We ran vdW-DF2 on Cs2SnI6 (space group Fm-3m) and found that its unit cell volume is 1756 Å³ and its number of atoms in the cell is 36. We ran PET-MAD-S 1.6 (machine-learned potential) on trigonal Al3VC2P2 (space group P-3m1) and found that its unit cell volume (Z = 2) is 188.2 Å³ and its volume per atom is 11.76 Å³. When VW2S4 (space group C2/m) is calculated with DFT (r2SCAN), the unit cell volume is 231.9 Å³ and the number of atoms in the cell is 14. When chalcopyrite GaAlP2 is calculated with GFN1-xTB (tight binding), the unit cell volume is 350.6 Å³, the number of formula units Z is 4 and the volume per atom is 21.91 Å³. We ran DFT (LDA) on Cs2NiF6 (space group Fm-3m) and found that its unit cell volume (Z = 4) is 617.3 Å³. We ran DFT (r2SCAN) on hexagonal YMn6Sn6 (space group P6/mmm) and found that its unit cell volume is 257.9 Å³, its number of atoms in the cell is 13 and its volume per atom is 19.84 Å³. We ran DFT-PBEsol on monoclinic SnGeS4 (space group Pc) and found that its unit cell volume is 302.3 Å³, its number of atoms in the cell is 12 and its volume per atom is 25.19 Å³. When hexagonal CoSi (space group P63/mmc) is calculated with rSCAN, the unit cell volume (4 atoms) is 58.45 Å³. When KVSe2 (space group Immm) is calculated with r2SCAN+rVV10, the unit cell volume is 465.6 Å³ and the number of formula units Z is 4. When trigonal Ti2NbN3 (space group P-3m1) is calculated with PET-OMat-S (machine-learned potential), the unit cell volume (6 atoms) is 60.47 Å³. When monoclinic PtCoCuAl2 (space group Cm) is calculated with DFT-PBEsol, the unit cell volume is 141.5 Å³ and the number of formula units Z is 2. When hexagonal Tb2NiAs2 (space group P63/mmc) is calculated with DFT-PBE, the unit cell volume is 210.0 Å³ and the number of atoms in the cell is 10. We ran BLYP+D3 on tetragonal POCl (space group P4/nmm) and found that its unit cell volume is 94.39 Å³ and its number of atoms in the cell is 6. We ran vdW-DF-cx on trigonal CdInS2Cl (space group P3m1) and found that its unit cell volume (Z = 1) is 113.8 Å³ and its volume per atom is 22.77 Å³. When tetragonal SrPrCrO4 (space group I4mm) is calculated with r2SCAN+U, the unit cell volume is 184.0 Å³ and the number of atoms in the cell is 14. When tetragonal Eu2AlSiO6 (space group I4/mmm) is calculated with DFT (r2SCAN), the unit cell volume is 404.4 Å³ and the number of atoms in the cell is 40.